Calculated properties

hcp Ag (+1.5% shear, axes [11-20] and [0001]) was studied in HSE06, where its softest optical mode frequency at q = 0 (negative if unstable) equals 69.37 cm^-1. Within G0W0@r2SCAN, NaMgAs [P4/nmm] (start: r²SCAN) is found to have a lowest direct Eg^QP (G0W0 from r2SCAN) of 2.30 eV and a r2SCAN-based G0W0 direct–fundamental gap difference of 0.00 eV. Within HSE06, CoAgF3 [R-3c, No. 167] is found to have an electronic contribution to the dielectric constant of 2.73, a refraction index of 1.65, a birefringence δ of 0.010, an electronic zero-frequency reflectivity R(0) of 0.060 and an αel of 5.48 Å³ per formula unit. Within r2SCAN, Ti3Ca5Se11 [P1, No. 1] (spin-restricted) is found to have an atomic volume of 25.9 Å3/atom. Within HSE06, BiLuSe3 [R3m, No. 160] is found to have a calculated Eg (direct) of 1.55 eV, a calculated Eg^SOC of 0.66 eV and a calculated Eg^dir (with SOC) of 0.66 eV. AgAc2SbSe5 [Pnma, No. 62] was studied in r2SCAN+rVV10, where its magnetization M equals 0.00 μB per atom. Within r2SCAN+U, VMg2O3 [P-3m1, No. 164] (remark: without scattering by spins) is found to have a κL along a at 300 K (BTE, r2SCAN+U) of 34.09 W m⁻¹ K⁻¹, a lattice thermal conductivity along the b axis at 300 K (BTE, r2SCAN+U) of 34.09 W m⁻¹ K⁻¹, a c-axis lattice thermal conductivity at 300 K from the Boltzmann transport equation with r2SCAN+U of 24.99 W m⁻¹ K⁻¹, a largest eigenvalue of κ_lat (r2SCAN+U, phonon BTE, T = 300 K) of 34.09 W m⁻¹ K⁻¹ and a r2SCAN+U BTE mean phonon thermal conductivity at 300 K neglecting phonon-isotope scattering of 33.40 W m⁻¹ K⁻¹. Within r2SCAN+rVV10, a CuPd(110) coating on TaN(10−10) (tungsten carbide type) is found to have a work of separation of 2.31 J m-2, an adhesion energy Wad (capped at twice the metal's surface energy) of 2.31 J m-2, an angle of contact of 79 ° and a film–substrate separation of 1.95 Å. NiLaGe [I41md, No. 109] was studied in PET-OMat-S (machine-learned potential) (remark: without LO-TO splitting), where its ω_max(Γ) equals 230 cm^-1. CaZn2P2(0001) on TlBiS2(0001) was studied in r2SCAN+rVV10, where its work of separation equals 0.33 J m-2, its smallest cross-interface atomic separation equals 2.77 Å and its interface dipole equals 0.63 eV. Within r2SCAN+rVV10, Sr2Ta2O7(010) on SrHfO3(001) is found to have a work of separation of 1.19 J m-2, a smallest cross-interface atomic separation of 2.37 Å and an interface dipole of -0.01 eV. RbLi2PuCl6 [R-3] was studied in r2SCAN+rVV10, where its electron DOS effective mass equals 17 mₑ, its NC (300 K) equals 1.8e+21 cm^-3, its energy of the next same-spin conduction band above the lowest conduction band equals 0.03 eV, its spin splitting between the conduction band edges equals 1.63 eV, its DOS effective mass m*_DOS (holes) equals 23 mₑ and its 300 K effective density of valence-band states NV equals 2.7e+21 cm^-3. ScLaS3 [Pnma, No. 62] was studied in r2SCAN, where its convex hull distance ΔE_hull equals 0.0 meV/atom, its E_coh equals 5.76 eV atom⁻¹ and its density ρ equals 4.07 g/cm3. Within r2SCAN+rVV10, La4SbTe2Se [P2/m, No. 10] is found to have an atomic volume of 32.6 Å3/atom. Within PET-MAD-S 1.6 (machine-learned potential), Zr3Ge3Ta2C2 [Fmmm, No. 69] (remark: doubtful: the cell and its end members may not have kept one structure) is found to have a mixing energy relative to Zr3TaC and Ge3TaC in the Pm-3m structure of -200.5 meV/atom. Bi3S4 [R-3m, No. 166] was studied in r2SCAN+rVV10, where its L* value equals 69, its CIELAB a* equals -3, its CIE b* equals -11 and its colour coordinate C* (CIELAB) equals 12.